- CoMnTe (space group Cmcm, orthorhombic): r2SCAN+rVV10 largest spin moment within a sphere 3.46 μB
- FeBe₅ (space group F4̄3m, cubic): r2SCAN meta-GGA shear modulus 126 GPa, Young's modulus 284 GPa
- TiFe2Ni (space group P4/mmm): r2SCAN meta-GGA interband ε2 (0.5 eV) 29, interband ε2 (0.75 eV) 29, interband ε2 (1 eV) 27, interband ε2 (1.25 eV) 29, interband ε2 (1.5 eV) 34, interband ε2 (2 eV) 34
- cubic CoSi(110) on orthorhombic YF₃(010): r2SCAN+rVV10 (remark: this method failed a lab check: work of separation) work of separation 0.268 J/m²
- CaLaMgNbO6 (space group Cm): r2SCAN meta-GGA quadrupole coupling size (La) 70.8 MHz, highest NQR line (La) 14.6 MHz, field gradient Vzz (Mg) 0.55 ×10²¹ V/m², field gradient's asymmetry (Mg) 0.80, quadrupole coupling size (Mg) 2.66 MHz, highest NQR line (Mg) 0.726 MHz
- CuZn(OH)3Cl (space group P21/m): r2SCAN+rVV10 hole mass (along b) 1.6 m_e, hole mass (at 21° from c) 19 m_e, hole mass (at 21° from the normal to the bc plane) 32 m_e
- AuAg (space group P3̄m1, trigonal): HSE06 hybrid DFT calculated band gap 0.00 eV
- MgZn₂S₂Se (space group I4̄m2, tetragonal): DFT-LDA lowest optical phonon at the zone centre (negative if imaginary) 64.16 cm⁻¹